Calculations on V2Se9 (C2/c) with r²SCAN+rVV10 yield a net moment of 0.00 μB per atom.
Calculations on Ge1 Pt1 Sb1 (P2/m) with DFT (r2SCAN) yield a net moment of 0.00 μB per atom.
With DFT (r2SCAN), we obtain for Rb3NaPb2F9 (P-3m1) a net moment of 0.00 μB per atom.
With r²SCAN+U+rVV10, we obtain for KMnCl4 (C2/c) a net moment of 0.00 μB per atom.
Calculations on Pd2 Ru1 Ti2 (I4/mmm) with DFT (r2SCAN) yield a net moment of 0.00 μB per atom.
Calculations on C1 N2 Nb2 Sc1 (P$\bar{3}$m1) with DFT (r2SCAN) yield a net moment of 0.00 μB per atom.
With r²SCAN+rVV10, we obtain for ilmenite-type TiSnO3 (R-3) a net moment of 0.00 μB per atom.
With PBEsol+SOC, we obtain for Mg2Mn2SiGe (Imma) (remark: not the ground state) a net moment of 0.73 μB per atom.
Calculations on TaMn4Au (F-43m) with vdW-DF-C09 yield a net moment of 0.23 μB per atom.
With DFT (r2SCAN), we obtain for B1 Ga7 N8 (Cm) a net moment of 0.00 μB per atom.
With PBEsol+U, we obtain for Li3 O4 Pu1 (I4/mmm) a net moment of 0.38 μB per atom.
With hybrid DFT (HSE06), we obtain for Al3 Mn2 Pt1 (Pmmm) (spins parallel) a net moment of 1.07 μB per atom.